cubic BaNbO3 by DFT-HSE06 -> DOS near EF (about ±0.2 eV) 0.175 states/eV per atom
MoRu3Si2 in P4/mmm, No. 123 by DFT (LDA) -> DOS near EF (about ±0.2 eV) 0.418 states/eV per atom
SrCuMnGe2 in I-4m2, No. 119 by DFT-PBEsol -> DOS near EF (about ±0.2 eV) 0.523 states/eV per atom, degree of spin polarisation around EF -3.45 %, Voigt–Reuss–Hill shear modulus 47.02 GPa, Hill Young's modulus EH 116.7 GPa, C11 145.8 GPa, C12 24.19 GPa
YCoIn5 in P4/mmm, No. 123 by DFT (LDA) -> DOS near EF (about ±0.2 eV) 0.368 states/eV per atom